Calculated properties

| Crystal | Space group | Functional | Remark | Magnetic moment [μB/formula unit] |
|---|---|---|---|---|
| CrWN2 | P-62m | DFT-PBE | another spin order may be lower | 1.62 |
| La2CoNiSn4 | No. 38 | DFT-r2SCAN | - | 0.00 |
| LiZnSb | P4/nmm | DFT-r2SCAN | - | 0.00 |
| C15 HfCo2 | Fd-3m | vdW-DF2 | - | 1.20 |
| Ta4V2C3As3 | No. 15 | DFT-r2SCAN | - | 0.00 |
| ThRuGa2 | No. 63 | DFT-PBE | - | 0.00 |
| MnCoGe | P-62m | LDA (VWN) | - | 3.68 |
| In3AsTe3 | R3m | r2SCAN+rVV10 | - | 0.00 |
| LuTaO4 | No. 52 | r2SCANh | - | 0.00 |
| HfMoCl8 | No. 3 | r2SCAN+U+rVV10 | - | 0.00 |
| In2V2O7 | No. 12 | r2SCAN+U | the magnetic order is undecided | 2.00 |
| Sc3Mn2IrSnGe2 | No. 38 | DFT-PBEsol | another spin order may be lower | 5.32 |
| BiB4N4 | No. 14 | vdW-DF3-opt2 | - | 0.00 |
| Nb3N4 | Amm2 | DFT-PBEsol | - | 0.00 |
| Nb5W | No. 10 | DFT-r2SCAN | - | 0.00 |
| NaAg2CrF6 | No. 14 | PBE+U | another spin order may be lower | 3.0 |